| crystal | space group | theory | result |
|---|---|---|---|
| ZnPdSr | P$\bar{6}$m2 | PBEsol | C13 37.36 GPa; C33 56.39 GPa; C44 25.49 GPa; isotropically averaged Drude plasma energy 5.150 eV; basal-plane Drude plasma energy ħω_p 5.620 eV; c-axis unscreened plasma energy 4.048 eV |
| CuZr$_{2}$Hf | P4/mmm | LDA | C13 104.8 GPa; C33 164.5 GPa; C44 68.49 GPa; Poisson's ratio (Voigt–Reuss–Hill average) 0.323; polycrystalline P-wave velocity 4.500 km/s; v$_{t}$ (polycrystal) 2.300 km/s |
| 1T-niobium diselenide | - | HSE06+D3(BJ) | C13 22.01 GPa; C33 83.67 GPa; C44 36.06 GPa; Poisson's ratio (Voigt–Reuss–Hill average) 0.185 |